Calculations on Ca2NpVO6 in P21/c with DFT (r2SCAN) yield an E$_{hull}$ of 79 meV/atom, an atomization energy per atom of 6.21 eV per atom, a density of 6.11 g/cc and a formation energy with SOC of -3.198 eV per atom. Calculations on P21 HfZrO4(10-2) [ferroelectric hafnia (210)] on P3121 GeO2(10-10) with r2SCAN+rVV10 yield a shortest interatomic distance across the interface of 1.77 Å and a dipole potential step across the interface of -2.94 eV. Calculations on monoclinic Y$_{2}$AgAu$_{6}$ in C2/m, monoclinic with DFT (r2SCAN) yield an ε$_{2}$ at 0.5 eV excluding the intraband (Drude) term of 58, an ε$_{2}$ at 0.75 eV excluding the intraband (Drude) term of 41, an ε$_{2}$ at 1 eV excluding the intraband (Drude) term of 31, an ε$_{2}$ at 1.25 eV excluding the intraband (Drude) term of 25, an ε$_{2}$ at 1.5 eV excluding the intraband (Drude) term of 18 and an ε$_{2}$ at 2 eV excluding the intraband (Drude) term of 13. With DFT (r2SCAN), we obtain for triclinic La$_{3}$Y$_{13}$O$_{24}$ in P1, triclinic a band center of the strongest IR absorption of 274 cm⁻¹, a band strength A of the most intense IR absorption of 2856 km/mol, a ΣI_IR of 34330 km/mol and a maximum polar LO phonon wavenumber of 605 cm⁻¹. With r2SCAN shifted to the HSE06 gap, we obtain for monoclinic Sr$_{2}$InRuO$_{6}$ in C2/m, monoclinic a RI (long-wavelength limit) of 2.26, an optical permittivity ε$_{opt}$ of 5.11, a refractive index at 589 nm of 2.41, a long-wavelength refractive-index anisotropy of 0.019, a birefringence at 589 nm of 0.039 and an absorption threshold for vertical transitions at α = 1 μm⁻¹ of 2.74 eV. Calculations on trigonal Tl$_{3}$Mg$_{2}$VF$_{9}$ in P-3m1, trigonal with r2SCAN+U yield a F 2p orbital occupancy per atom of 5.7 and a normalized first moment of the occupied F 2p projected density of states about the VBM of -5.72 eV. With DFT (r2SCAN), we obtain for monoclinic Y$_{6}$C$_{2}$NS$_{3}$ in C2/m, monoclinic a luminous transmittance of a 10 nm thick film of 56 %, an energy width ΔE of the hyperbolic window of 0.00 eV and an average interband ε₂ between 800 and 2500 nm of 0.32. With r2SCAN+rVV10, we obtain for hexagonal AuSn (10-11) deposited on anti-Ruddlesden–Popper Ca$_{4}$Bi$_{2}$O (001) (remark: this method failed a lab check: work of separation) a separation work of 1.07 J/m². Calculations on hexagonal Mg$_{2}$Pt$_{3}$Ge in P6$_{3}$/mmc, hexagonal with hybrid DFT (HSE06) yield a computed bandgap energy of 0.00 eV. Calculations on Ba2TiTaO6 in Immm with r2SCAN+U yield an O 2p orbital occupancy per atom of 5.0 and a normalized first moment of the occupied O 2p projected density of states about the VBM of -4.48 eV. With DFT (r2SCAN), we obtain for orthorhombic NaNiPaSe$_{3}$ in Cmcm, orthorhombic a splitting of the top two valence bands of 0.00 eV. Calculations on monoclinic GdBiTi$_{2}$O$_{7}$ in P2$_{1}$, monoclinic (temperature: 300) with Boltzmann equation in PET-OMat, on a structure that the potential relaxed and DFT didn't (remark: without scattering by spins) yield a mean LTC at 300 K (phonon Boltzmann equation, machine-learned force field) of 1.13 W m-1 K-1, a BTE-calculated κ$_{latt}$ in the direction of easiest heat flow at 300 K (ML interatomic potential) of 1.42 W m-1 K-1, a lowest principal lattice thermal conductivity (LTC) at 300 K from a phonon BTE calculation with a machine learning potential (MLP) of 0.91 W m-1 K-1, a ratio of maximum to minimum directional lattice thermal conductivity at 300 K from the Boltzmann transport equation with a machine learning interatomic potential of 1.56, a direction-averaged LTC in the isotopically pure limit at 300 K (MLP-based phonon BTE) of 1.13 W m-1 K-1 and an a-axis lattice thermal conductivity at 300 K (BTE, machine-learned potential) of 1.42 W m-1 K-1. Calculations on rhombohedral Rb$_{3}$K$_{2}$CuAs$_{2}$ in R-3m, rhombohedral with r2SCAN+rVV10 yield an absolute value of the nuclear quadrupole coupling constant of copper of 52.2 MHz, a highest Cu NQR frequency of 26.1 MHz, an As-site V$_{zz}$ of -0.062 ×10²¹ V/m², an asymmetry parameter of the electric field gradient at As of 0.00, an absolute value of the nuclear quadrupole coupling constant of arsenic of 0.465 MHz and a highest As NQR frequency of 0.232 MHz. Calculations on BaPr2CoS5 in I4/mcm with DFT (r2SCAN) yield a maximum atomic-sphere spin moment excluding 4f moments of 2.26 Bohr magnetons. With DFT (r2SCAN), we obtain for ScMg2Zn in Cmcm a shortest Sc–Zn bond length of 2.89 Å and a NN Mg–Mg separation of 2.93 Å. Calculations on cubic SrMg (110) deposited on TiO$_{2}$ (101) [I4$_{1}$/amd] with r2SCAN+rVV10 (remark: this method failed a lab check: work of separation) yield a separation work of 1.89 J/m². With DFT (r2SCAN), we obtain for α-zinc pyrovanadate a single-axis rms displacement u$_{rms}$ (Zn, 0 K) of 0.044 Å, a single-axis rms displacement u$_{rms}$ (V, 0 K) of 0.041 Å and a single-axis rms displacement u$_{rms}$ (O, 0 K) of 0.065 Å. With DFT (r2SCAN), we obtain for Au6Hg5 in P63/mcm a spectral bandwidth of optical hyperbolicity of 0.00 eV, a chroma √(a*² + b*²) of 3.8, a L* of 90, a redness (a*) of 1, a b* (yellowness/blueness) of 4 and a lowest plasma energy ħω_p over all polarisations of 4.43 eV. Calculations on AcTiO3 in I4/mcm with DFT (r2SCAN) (remark: the magnetic order is undecided) yield a magnetic moment of 0.00 μB per atom. With r2SCAN+rVV10, we obtain for BiSb9 in Cm a heat of formation of 0.00 eV per atom. With DFT (r2SCAN), we obtain for monoclinic ordered In$_{1.75}$Ga$_{0.25}$O$_{3}$ in C2/c, monoclinic a splitting of the top two valence bands of 0.00 eV. With DFT (r2SCAN), we obtain for Zr3TiAs2 in Immm a magnetic moment of 0.00 μB per atom. Calculations on the (010) surface of TaIr in Cmcm with DFT (r2SCAN) yield a workfunction of 4.81 eV. Calculations on hexagonal SrMgGa$_{4}$ in P6/mmm, hexagonal with PET-MAD-S 1.6 (machine-learned potential) (remark: without LO-TO splitting) yield a highest Γ-point phonon frequency of 212 cm⁻¹.